Computed values

* Heusler Ru2MnSi [Fm-3m]: RPBE spin moment of Mn 3.02 μB